DFT results

formula, space group, system, functional, remark, result
monoclinic AgNiS4, P2/c, "neutral sulfur-site vacancy (VS) (site 2 of 2), 24-atom supercell", DFT-PBEsol, -, D(E) averaged from about 0.4 eV below to about 0.4 eV above EF 0.473 states/eV per atom
orthorhombic Ag2LuLaO2, Imma, -, DFT-PBEsol, -, D(E) averaged from about 0.4 eV below to about 0.4 eV above EF 0.250 states/eV per atom; maximum phonon frequency at Γ (simulation cell) 580.9 1/cm
trigonal Bi2MnO6, P-31m, -, SCAN, not the ground state, D(E) averaged from about 0.4 eV below to about 0.4 eV above EF 0.321 states/eV per atom; degree of spin polarisation around EF -1.47 %; highest spin magnetic moment among all atomic sites 2.768 μ_B
trigonal Ti4CSb2P, P-3m1, "lead atom occupying an antimony lattice site (PbSb), site fraction 1/8", DFT-PBEsol, -, D(E) averaged from about 0.4 eV below to about 0.4 eV above EF 0.613 states/eV per atom
monoclinic In8Te3Se2S3, Cm, "neutral selenium-site vacancy (VSe) (site 1 of 2), 48-atom supercell", DFT-HSE06, -, D(E) averaged from about 0.4 eV below to about 0.4 eV above EF 0.251 states/eV per atom
orthorhombic Co2FeScSb2, Pmn21, "palladium atom occupying a cobalt lattice site (PdCo) (next to 1 Fe, 4 Sb and 3 Sc), site fraction 1/8", DFT-r2SCAN, -, D(E) averaged from about 0.4 eV below to about 0.4 eV above EF 0.448 states/eV per atom; degree of spin polarisation around EF 38.52 %; total spin magnetic moment of the cell 13.03 μ_B; highest spin magnetic moment among all atomic sites 3.152 μ_B
Sc6AsS5, C2/m, -, DFT-r2SCAN, -, D(E) averaged from about 0.4 eV below to about 0.4 eV above EF 0.483 states/eV per atom
monoclinic Sn4Au2Sr3, C2/m, -, DFT-PBEsol, -, D(E) averaged from about 0.4 eV below to about 0.4 eV above EF 0.403 states/eV per atom; Voigt–Reuss–Hill shear modulus 25.59 GPa; Young's modulus (Voigt–Reuss–Hill average) 65.63 GPa; νH 0.282; isotropic aggregate VP 3.351 km/s; aggregate shear-wave velocity VS 1.846 km/s
monoclinic Sn4Pt4Pd3Ni, Cm, -, DFT-r2SCAN, -, D(E) averaged from about 0.4 eV below to about 0.4 eV above EF 0.312 states/eV per atom
FeAl, Pm-3m, "Hg substituting for Al, 12.5% Hg", DFT-PBEsol, -, D(E) averaged from about 0.4 eV below to about 0.4 eV above EF 1.123 states/eV per atom; degree of spin polarisation around EF -57.59 %; total spin magnetic moment of the cell 6.602 μ_B; highest spin magnetic moment among all atomic sites 0.868 μ_B
orthorhombic AlGa2Hf2, Fdd2, -, DFT-HSE06, -, D(E) averaged from about 0.4 eV below to about 0.4 eV above EF 0.386 states/eV per atom
tetragonal IrY4Mg3, P4/mmm, "lutetium atom occupying an yttrium lattice site (LuY) (14-fold site), site fraction 1/16", MS-B86bl, -, D(E) averaged from about 0.4 eV below to about 0.4 eV above EF 0.782 states/eV per atom
tetragonal GaAu2MgBa, I-4m2, "cadmium atom occupying a gold lattice site (CdAu), site fraction 1/10", DFT-HSE06, -, D(E) averaged from about 0.4 eV below to about 0.4 eV above EF 0.469 states/eV per atom
monoclinic Y4Ba2Se3S3, C2/m, -, TM, -, D(E) averaged from about 0.4 eV below to about 0.4 eV above EF 0.409 states/eV per atom
tetragonal Ga3Ni, P42/mnm, -, SOGGA, -, D(E) averaged from about 0.4 eV below to about 0.4 eV above EF 0.418 states/eV per atom
Pt2Ni2AgRu3, Pmm2, -, DFT-HSE06, -, D(E) averaged from about 0.4 eV below to about 0.4 eV above EF 0.757 states/eV per atom